Computed values

crystal  symmetry  theory  result
HgMgTe4Zn2  I-42m, No. 121  SevenNet-0 (machine-learned potential)  cell volume (16 atoms) 519.1 Å³; volume per atom 32.44 Å³
potassium hexachloroplumbate  P-3m1, No. 164  HISS+SOC  cell volume 275.5 Å³; number of formula units Z 1; volume per atom 30.61 Å³
ClGdO4Sb2  P4/mmm, No. 123  MACE-MPA-0 (machine-learned potential)  conventional cell volume 128.5 Å³; number of atoms in the cell 8
AgZn2BSe4  I-42m  r²SCAN  cell volume (Z = 2) 335.2 Å³